DFT results

* Mo₇Ti [P4/mmm], (111) surface plane: r²SCAN E_vac − EF 4.0 eV
* Na₂RbBO₃ [Pmmn], F atom occupying an O lattice site (F_O), 2b site (0.25, 0.75, 0.96): r2SCAN with HSE06 band edges photoluminescence linewidth at 300 K for recombination of a valence-band hole with the defect in charge state 0 1.15 eV
* TaTlS₃ [Pnma], S monovacancy (V_S), 4c site at fractional coordinates (0.25, 0.25, 0.79), growth optimized for forming this defect: r2SCAN with HSE06 band edges (remark: further charges may be stable) defect formation energy at mid-gap -0.03 eV
* Nb₃HfO₆ [R-3]: r2SCAN shifted to the HSE06 gap real part of the refractive index at 589 nm with the electric field perpendicular to c 2.97, refractive index for 589 nm light polarised parallel to the c-axis 3.03
* TiUBa₂S₆ [C2/m]: r2SCAN+rVV10 calculated E_gap 0.0 eV
* CaMg3O4 [Pmmm], F substituting for O (site 2 of 3), 1 in 16: LDA calculated max. energy gap near EF 3.499 eV, calculated HOMO-LUMO gap 0.000 eV
* VCdSbO₆ [P-31c]: r²SCAN calculated E_gap 1.9 eV
* YbCuW2O8 [P2/c], at 600 K: r²SCAN median heat-carrier MFP 2.7 nm, thermal-conductivity-weighted median phonon group velocity 1.9 km/s, median lifetime of the phonons responsible for heat conduction 1.6 ps
* Zn₈Zr [I4/mmm]: r²SCAN wavelength of the dip in reflectivity 470 nm, reflectance at the dip 61 %
* MoTaSe₄ [P-6m2]: r2SCAN+rVV10 stiffness coefficient c11 174 GPa, stiffness coefficient c12 49.8 GPa, stiffness coefficient c13 9.8 GPa, stiffness coefficient c33 49.6 GPa, stiffness coefficient c44 11.7 GPa
* Zn₇Pt₄La₃ [C2/m]: r²SCAN plasma frequency 3.46 eV, square root of the mean-square Fermi velocity 4.16 ×10⁵ m/s, λ × ρ0 18.5 ×10⁻¹⁶ Ω m², ωp,min 2.66 eV, maximum Drude plasma frequency 4.45 eV, product of resistivity and electron mean free path along the most favourable axis 12.0 ×10⁻¹⁶ Ω m²
* MnLiKS₂ [I-4m2]: r²SCAN net magnetization 0.0 μ_B/atom
* YCoSn [Pnma]: r²SCAN G 51 GPa, Young's modulus E 125 GPa
* MgSnP2O7 [P-1]: r²SCAN E_f -2.4 eV atom⁻¹
* SrCuInS3 [P21/m], interstitial H: r2SCAN with HSE06 band edges zero-phonon line energy E_ZPL for capture of a hole by the defect with charge 0 1.30 eV, Franck–Condon relaxation energy on hole trapping by the 0 charge state 0.53 eV, PL band maximum ħω_max for radiative capture of a VBM hole in charge state 0 0.76 eV, photoluminescence linewidth at 300 K for recombination of a valence-band hole with the defect in charge state 0 0.43 eV
* MoAlCa₂O₆ [P2₁/c]: r2SCAN+U energy above the convex hull 8 meV atom⁻¹, theoretical density 4.55 g cm⁻³
* C₁₆H₂₄Br₄N₂Zn [P1]: r2SCAN+rVV10 nitrogen 2p occupation number per atom 3.5, occupied N 2p band centre relative to the VBM -6.77 eV, hydrogen 1s occupation number per atom 0.6, occupied H 1s band centre relative to the VBM -4.95 eV, zinc 3d occupation number per atom 10, occupied Zn 3d band centre relative to the VBM -4.93 eV
* C₁₂H₁₄N₂O₄SZn [P-1]: r2SCAN+rVV10 energy spacing of the two uppermost valence bands 0.70 eV
* MnCaF₆ [P312], La atom occupying a Ca lattice site (La_Ca), 1 out of 6: PBEsol total spin magnetic moment of the cell 19 μB, maximum spin magnetic moment on a single atom 2.625 μB
* RhNb [P2/m], (100) surface plane, Rh-terminated, with RhNb beneath and, on the other side, RhNb-terminated, with Nb beneath: r²SCAN mean surface excess energy per unit area 2.40 J/m2, half the trace of the mean surface stress tensor (tensile positive) 2.4 N/m
* BaSrZn [P4/nmm]: r2SCAN with the coupling to phonons linear specific heat coefficient γel (r2SCAN, incl. any SOC correction) 8.86 mJ/(mol K²)
* Si2TiS3Se3 [P3m1]: r2SCAN+D3(BJ) E_f -0.8 eV atom⁻¹
* CdAl2SeS3 [P1], at 300 K: r²SCAN phonon thermal conductivity in the a direction inside one 100 nm grain 2.7 W m-1 K-1, lattice thermal conductivity along the b axis within a single 100 nm grain 2.6 W m-1 K-1, c-axis κph within one 100 nm crystallite 2.8 W m-1 K-1
* La3P2Se [Immm]: r2SCAN+rVV10 reflectivity (450 nm) 28 %, reflectivity (550 nm) 28 %, reflectivity (633 nm) 26 %, reflectivity (650 nm) 25 %